[HSE06] ferroelectric orthorhombic HfO2, yttrium at the hafnium position neighboring titanium at the hafnium position: binding energy (positive if they attract) (Ti_Hf(0) + Y_Hf(0) → Ti_Hf–Y_Hf(0)) = 0.29 eV, binding energy (positive if they attract) (Ti_Hf(0) + Y_Hf(-1) → Ti_Hf–Y_Hf(-1)) = 0.15 eV, binding energy (positive if they attract) (Ti_Hf(-1) + Y_Hf(-1) → Ti_Hf–Y_Hf(-2)) = -0.10 eV, binding energy (positive if they attract) (Ti_Hf(-2) + Y_Hf(-1) → Ti_Hf–Y_Hf(-3)) = -0.31 eV